Compound, Symmetry, Method, Energy above the convex hull [meV/atom], Energy of cohesion [eV/atom], Mass density [g cm⁻³]
Y2InO4Br, Cmcm, r2SCAN, 28, 5.89, 5.48
Ba3LaV3O12, Cm, r2SCAN, 49, 6.20, 5.04